DFT results

Al1 Ba1 Ir1 Zr1 (#216) was studied in DFT-r2SCAN, where its volume of the conventional unit cell (Z = 4) equals 330.4 Å³ and its volume per atom equals 20.65 Å³.